Simulation summary

At the r²SCAN level, Al2ZnSe3S in P1, No. 1 shows a highest phonon frequency of 458 cm-1, a highest longitudinal phonon frequency at gamma of 458 cm-1, a mean phonon frequency of 214 cm-1, a Debye temperature of the mean phonon frequency of 410 K, a widest phonon gap of 49 cm-1 and a zero point energy of 39.7 meV/atom.

According to r2SCAN+U, TiMnSr2O6 in Fm-3m, No. 225 has a highest phonon frequency of 818 cm-1, a mean phonon frequency of 337 cm-1, a Debye temperature of the mean phonon frequency of 646 K, a widest phonon gap of 174 cm-1, a zero point energy of 62.6 meV/atom and an isochoric specific heat at 298 K of 0.525 J/(g K).

At the r2SCAN+rVV10 level, MnCuYTe3 in Cmcm, No. 63 (remark: may be too low, without LO-TO splitting) shows a highest phonon frequency of 218 cm-1.

At the r2SCAN+rVV10 level, Ca5Al2Sb6 in Pbam shows a highest phonon frequency of 314 cm-1, a mean phonon frequency of 147 cm-1, a Debye temperature of the mean phonon frequency of 282 K, a widest phonon gap of 24 cm-1, a zero point energy of 27.3 meV/atom and an isochoric specific heat at 298 K of 0.313 J/(g K).

At the r2SCAN+U level, VNdO3 in P-1, No. 2 shows a highest phonon frequency of 685 cm-1, a mean phonon frequency of 338 cm-1, a Debye temperature of the mean phonon frequency of 649 K, a widest phonon gap of 88 cm-1, a zero point energy of 62.9 meV/atom and an isochoric specific heat at 298 K of 0.403 J/(g K).

At the r²SCAN level, ZnTiTeO6 in P-31c shows a highest phonon frequency of 742 cm-1, a highest longitudinal phonon frequency at gamma of 742 cm-1, a mean phonon frequency of 388 cm-1, a Debye temperature of the mean phonon frequency of 744 K, a widest phonon gap of 15 cm-1 and a zero point energy of 72.1 meV/atom.

At the r2SCAN+rVV10 level, Mn3Cs2S4 in Ibam, No. 72 shows a highest phonon frequency of 340 cm-1, a highest longitudinal phonon frequency at gamma of 340 cm-1, a mean phonon frequency of 172 cm-1, a Debye temperature of the mean phonon frequency of 330 K, a widest phonon gap of 35 cm-1 and a zero point energy of 32.0 meV/atom.

At the r²SCAN level, BeCs2F4 in Pnma, No. 62 shows a highest phonon frequency of 865 cm-1, a highest longitudinal phonon frequency at gamma of 865 cm-1, a mean phonon frequency of 267 cm-1, a Debye temperature of the mean phonon frequency of 512 K, a widest phonon gap of 243 cm-1 and a zero point energy of 49.7 meV/atom.

At the r²SCAN level, NdRbO2 in R-3m, No. 166 shows a highest phonon frequency of 488 cm-1, a highest longitudinal phonon frequency at gamma of 483 cm-1, a mean phonon frequency of 220 cm-1, a Debye temperature of the mean phonon frequency of 422 K, a widest phonon gap of 10 cm-1 and a zero point energy of 40.9 meV/atom.

At the r2SCAN+rVV10 level, TiAg4Te4 in I-42m, No. 121 shows a highest phonon frequency of 261 cm-1, a highest longitudinal phonon frequency at gamma of 255 cm-1, a mean phonon frequency of 114 cm-1, a Debye temperature of the mean phonon frequency of 218 K, a widest phonon gap of 79 cm-1 and a zero point energy of 21.1 meV/atom.

At the r2SCAN+U level, Cr2Ca2O5 in Ima2, No. 46 shows a highest phonon frequency of 801 cm-1, a mean phonon frequency of 344 cm-1, a Debye temperature of the mean phonon frequency of 660 K, a widest phonon gap of 47 cm-1, a zero point energy of 64.0 meV/atom and an isochoric specific heat at 298 K of 0.664 J/(g K).

According to r2SCAN+rVV10, C10H12Br2CuN4O2 in P-1, No. 2 has a highest phonon frequency of 3218 cm-1, a highest longitudinal phonon frequency at gamma of 3218 cm-1, a mean phonon frequency of 1062 cm-1, a Debye temperature of the mean phonon frequency of 2037 K, a widest phonon gap of 1412 cm-1 and a zero point energy of 197.4 meV/atom.

At the r²SCAN level, Al3Ru4B2 in P4/mmm, No. 123 shows a highest phonon frequency of 661 cm-1, a mean phonon frequency of 305 cm-1, a Debye temperature of the mean phonon frequency of 586 K, a widest phonon gap of 0 cm-1, a zero point energy of 56.8 meV/atom and an isochoric specific heat at 298 K of 0.364 J/(g K).

At the r2SCAN+rVV10 level, DyCo(CN)6·4H2O in Cmcm, No. 63 shows a highest phonon frequency of 3752 cm-1, a highest longitudinal phonon frequency at gamma of 3752 cm-1, a mean phonon frequency of 889 cm-1, a Debye temperature of the mean phonon frequency of 1706 K, a widest phonon gap of 1170 cm-1 and a zero point energy of 165.4 meV/atom.

At the r2SCAN+rVV10 level, AgYP2S6 in P-31c, No. 163 shows a highest phonon frequency of 602 cm-1, a highest longitudinal phonon frequency at gamma of 601 cm-1, a mean phonon frequency of 246 cm-1, a Debye temperature of the mean phonon frequency of 472 K, a widest phonon gap of 110 cm-1 and a zero point energy of 45.8 meV/atom.

According to r²SCAN, LaTeF in P6_3/mmc, No. 194 has a highest phonon frequency of 305 cm-1, a highest longitudinal phonon frequency at gamma of 305 cm-1, a mean phonon frequency of 149 cm-1, a Debye temperature of the mean phonon frequency of 285 K, a widest phonon gap of 35 cm-1 and a zero point energy of 27.6 meV/atom.

According to r²SCAN, CsK2ScP2O8 in P-3m1, No. 164 has a highest phonon frequency of 1168 cm-1, a highest longitudinal phonon frequency at gamma of 1168 cm-1, a mean phonon frequency of 406 cm-1, a Debye temperature of the mean phonon frequency of 780 K, a widest phonon gap of 354 cm-1 and a zero point energy of 75.6 meV/atom.

At the r²SCAN level, cubic Gd2Ge2O7 shows a highest phonon frequency of 748 cm-1, a mean phonon frequency of 370 cm-1, a Debye temperature of the mean phonon frequency of 709 K, a widest phonon gap of 0 cm-1, a zero point energy of 68.7 meV/atom and an isochoric specific heat at 298 K of 0.361 J/(g K).

At the r2SCAN+U level, WMn3O6 in R-3, No. 148 shows a highest phonon frequency of 807 cm-1, a mean phonon frequency of 322 cm-1, a Debye temperature of the mean phonon frequency of 617 K, a widest phonon gap of 71 cm-1, a zero point energy of 59.8 meV/atom and an isochoric specific heat at 298 K of 0.448 J/(g K).

According to r²SCAN, DySeO3Cl in Pnma, No. 62 has a highest phonon frequency of 909 cm-1, a highest longitudinal phonon frequency at gamma of 909 cm-1, a mean phonon frequency of 305 cm-1, a Debye temperature of the mean phonon frequency of 585 K, a widest phonon gap of 98 cm-1 and a zero point energy of 56.7 meV/atom.

According to r²SCAN, ZnCd5O6 in C2/m, No. 12 (remark: may be too low, without LO-TO splitting) has a highest phonon frequency of 500 cm-1.

At the r²SCAN level, ordered Mg0.5Cd0.5S in P3m1, No. 156 shows a highest phonon frequency of 389 cm-1, a highest longitudinal phonon frequency at gamma of 389 cm-1, a mean phonon frequency of 209 cm-1, a Debye temperature of the mean phonon frequency of 401 K, a widest phonon gap of 12 cm-1 and a zero point energy of 38.9 meV/atom.

According to r²SCAN, NbLa2RbO6 in C2/m, No. 12 has a highest phonon frequency of 828 cm-1, a highest longitudinal phonon frequency at gamma of 828 cm-1, a mean phonon frequency of 297 cm-1, a Debye temperature of the mean phonon frequency of 570 K, a widest phonon gap of 49 cm-1 and a zero point energy of 55.2 meV/atom.

According to r2SCAN+rVV10, CdBa2Br6 in P2_1/c, No. 14 has a highest phonon frequency of 184 cm-1, a highest longitudinal phonon frequency at gamma of 184 cm-1, a mean phonon frequency of 92 cm-1, a Debye temperature of the mean phonon frequency of 177 K, a widest phonon gap of 0 cm-1 and a zero point energy of 17.2 meV/atom.

According to r2SCAN+rVV10, HgNO2 in P2_1/c, No. 14 has a highest phonon frequency of 1425 cm-1, a highest longitudinal phonon frequency at gamma of 1416 cm-1, a mean phonon frequency of 399 cm-1, a Debye temperature of the mean phonon frequency of 764 K, a widest phonon gap of 495 cm-1 and a zero point energy of 74.1 meV/atom.

At the r²SCAN level, Al2Ru in Fddd, No. 70 (remark: may be too low, without LO-TO splitting) shows a highest phonon frequency of 476 cm-1.

According to r2SCAN+rVV10, buckhornite (AuBiPb2Te2S3) has a highest phonon frequency of 279 cm-1, a mean phonon frequency of 118 cm-1, a Debye temperature of the mean phonon frequency of 226 K, a widest phonon gap of 20 cm-1, a zero point energy of 21.9 meV/atom and an isochoric specific heat at 298 K of 0.185 J/(g K).

According to r2SCAN+rVV10, Sb2S3 in P2_1/c, No. 14 has a highest phonon frequency of 350 cm-1, a mean phonon frequency of 177 cm-1, a Debye temperature of the mean phonon frequency of 340 K, a widest phonon gap of 60 cm-1, a zero point energy of 32.9 meV/atom and an isochoric specific heat at 298 K of 0.340 J/(g K). As measured, Sb2S3 (phase not stated) has a Debye temperature of 310 K (80 K).

At the r²SCAN level, ZnV2O6 in Pbcn shows a highest phonon frequency of 932 cm-1, a mean phonon frequency of 400 cm-1, a Debye temperature of the mean phonon frequency of 768 K, a widest phonon gap of 0 cm-1, a zero point energy of 74.5 meV/atom and an isochoric specific heat at 298 K of 0.620 J/(g K).

At the r²SCAN level, Al20Cr2La in Fd-3m, No. 227 shows a highest phonon frequency of 413 cm-1, a mean phonon frequency of 233 cm-1, a Debye temperature of the mean phonon frequency of 447 K, a widest phonon gap of 17 cm-1, a zero point energy of 43.4 meV/atom and an isochoric specific heat at 298 K of 0.653 J/(g K).

According to r²SCAN, YP5 in P2_1/m, No. 11 has a highest phonon frequency of 506 cm-1, a mean phonon frequency of 276 cm-1, a Debye temperature of the mean phonon frequency of 529 K, a widest phonon gap of 82 cm-1, a zero point energy of 51.3 meV/atom and an isochoric specific heat at 298 K of 0.519 J/(g K).

According to r²SCAN, PtCuAgO4 in C2/m, No. 12 (remark: may be too low, without LO-TO splitting) has a highest phonon frequency of 632 cm-1.